Simulation summary

Sn5CGe4 [I-4, no. 82]; PBEsol; unit-cell volume: 508.2 Å³; number of atoms in the cell: 20
Sc4Sb3Se [Cmmm, no. 65]; r2SCAN; unit cell volume: 387.2 Å³; number of atoms in the cell: 16
InNi2Sb [P-6m2, no. 187]; r2SCAN; unit cell volume (Z = 1): 68.28 Å³
ZnLaSbO [P4/nmm, no. 129]; r2SCAN+rVV10; cell volume (8 atoms): 169.0 Å³
zirconia (ZrO2) [R-3m, no. 166]; rVV10; cell volume V (hexagonal axes): 232.5 Å³; number of atoms in the cell: 18
Ba2RbGeO4F [I4/mcm, no. 140]; r2SCAN; unit cell volume: 636.5 Å³; number of atoms in the cell: 36
antiperovskite Mn4N [Pm-3m]; r2SCAN; unit cell volume: 62.65 Å³; number of formula units Z: 1
rhombohedral cesium germanium chloride; r2SCAN+D4; volume of the unit cell (hexagonal axes, Z = 3): 478.2 Å³
ZrAuTe2 [Amm2, no. 38]; r2SCAN+rVV10; unit cell volume (8 atoms): 194.9 Å³
VUC2 [Pnma, no. 62]; r2SCAN+rVV10; volume of the unit cell: 189.0 Å³; number of formula units Z: 4; volume per atom: 11.81 Å³
Zn2BeSeTe2 [P63mc, no. 186]; r2SCAN+D3(BJ)-ATM; unit-cell volume (Z = 2): 291.6 Å³
ZnHg2BeTe4 [R3m, no. 160]; PBEsol; cell volume V (hexagonal axes): 710.6 Å³; number of atoms in the cell: 24